First-principles data

amorphous Zr76Y24 oxide by r2SCAN+rVV10 (remark: a learned potential made the glass) → high-frequency dielectric constant ε∞ 4.49, relative permittivity εr (static) 22.2
MoB2(01-12)/hexagonal GaN(11-20) junction by r2SCAN+rVV10 → closest atomic contact across the interface 1.48 Å, dipole potential step across the interface 0.189 eV